Sc$_6$RhAl$_3$ (P2$_1$/m, No. 11) by DFT-r2SCAN => volume of the conventional unit cell (Z = 2) 396.2 Å³, volume per atom 19.81 Å³
Ta$_5$Nb$_3$ (P4/mmm, No. 123) by DFT-r2SCAN => volume of the conventional unit cell 144.3 Å³, number of atoms in the cell 8
Bi$_4$SnTe$_4$ (C2/m, No. 12) by DFT-PBEsol => volume of the conventional unit cell 611.0 Å³, number of atoms in the cell 18
Mg$_2$Pt$_5$Sn (Pbam, No. 55) by DFT-r2SCAN => volume of the conventional unit cell (16 atoms) 253.3 Å³, volume per atom 15.83 Å³
dolomite-type SrSn(BO$_3$)$_2$ by DFT-r2SCAN => volume of the conventional unit cell (hexagonal axes) 357.6 Å³, number of atoms in the cell 30
La$_4$AlN$_3$ (P4mm, No. 99) by DFT-r2SCAN => volume of the conventional unit cell 333.6 Å³, number of atoms in the cell 16
Na2TeO4 (P21/c) by r²SCAN+rVV10 => volume of the conventional unit cell (56 atoms) 725.8 Å³
Sc$_2$NO (C2/m, No. 12) by DFT-r2SCAN => volume of the conventional unit cell 89.40 Å³, number of formula units Z 2
In$_2$GaAlSe$_6$ (P$\bar{6}$m2, No. 187) by SevenNet-0 (machine-learned potential) => volume of the conventional unit cell 254.2 Å³, number of atoms in the cell 10
Au$_4$Ag$_3$ (Immm, No. 71) by DFT-r2SCAN => volume of the conventional unit cell 243.6 Å³, number of formula units Z 2
Zr$_2$TaGe$_6$ (C222, No. 21) by PET-MAD-S 1.6 (machine-learned potential) => volume of the conventional unit cell 314.3 Å³, number of atoms in the cell 18
TiWN$_2$ (R$\bar{3}$m, No. 166) by DFT-r2SCAN => volume of the conventional unit cell (hexagonal axes) 117.8 Å³, number of formula units Z 3
K3Ag3As2 (R-3m) by DFT-PBEsol => volume of the conventional unit cell (hexagonal axes, Z = 3) 642.8 Å³, volume per atom 26.78 Å³
FeSb$_2$S$_4$ (Pnma, No. 62) by DFT-r2SCAN (remark: doubtful) => volume of the conventional unit cell (Z = 4) 572.0 Å³
WMo (Cmm2, No. 35) by WC => volume of the conventional unit cell (16 atoms) 250.8 Å³
ZrSnS$_2$Se$_2$ (Cm, No. 8) by r²SCAN+D3(BJ) => volume of the conventional unit cell (12 atoms) 296.9 Å³
MnP-type VS by HISS => volume of the conventional unit cell 106.3 Å³, number of formula units Z 4
GeSi$_2$O$_6$ (C2, No. 5) by DFT-HSE06 => volume of the conventional unit cell (Z = 2) 239.9 Å³, volume per atom 13.33 Å³
beta-Li$_3$N by PBEsol+D3(BJ) => volume of the conventional unit cell 65.16 Å³, number of formula units Z 2
Ti$_2$NbPd (Fm$\bar{3}$m, No. 225) by SevenNet-0 (machine-learned potential) => volume of the conventional unit cell (Z = 4) 263.9 Å³, volume per atom 16.49 Å³
sulvanite-type Cu$_3$VTe$_4$ by r²SCAN+rVV10 => volume of the conventional unit cell (Z = 1) 199.8 Å³
Ta3Au4 (P4/nmm) by DFT-r2SCAN => volume of the conventional unit cell (14 atoms) 246.0 Å³, volume per atom 17.57 Å³
ZrNH (F$\bar{4}$3m, No. 216) by OFR2 => volume of the conventional unit cell 124.2 Å³, number of formula units Z 4
Pb$_4$C$_3$Ge (R3m, No. 160) by DFT (LDA) => volume of the conventional unit cell (hexagonal axes, 24 atoms) 513.4 Å³, volume per atom 21.39 Å³
Cr$_3$Nb$_2$WN$_6$ (Cmmm, No. 65) by DFT-PBEsol => volume of the conventional unit cell 229.4 Å³, number of atoms in the cell 24
zinc blende LiF (F$\bar{4}$3m, No. 216) by DFT-r2SCAN => volume of the conventional unit cell 78.96 Å³, number of atoms in the cell 8
SrBi$_2$ (C2/m, No. 12) by r²SCAN+rVV10 => volume of the conventional unit cell (Z = 4) 443.0 Å³
L10 FePd (P4/mmm) by DFT-PBE => volume of the conventional unit cell 27.76 Å³, number of formula units Z 1
In$_3$AlP$_4$ (P3m1, No. 156) by HISS+SOC => volume of the conventional unit cell (8 atoms) 191.3 Å³, volume per atom 23.91 Å³
Y8BiAs3Te4 (R-3m) by r²SCAN+rVV10 => volume of the conventional unit cell (hexagonal axes) 1323 Å³, number of atoms in the cell 48
CsNpVI$_6$ (P312, No. 149) by r²SCAN+U+rVV10 => volume of the conventional unit cell 436.3 Å³, number of atoms in the cell 9
PbSi$_3$C$_4$ (P3m1, No. 156) by DFT-PBEsol => volume of the conventional unit cell 96.85 Å³, number of atoms in the cell 8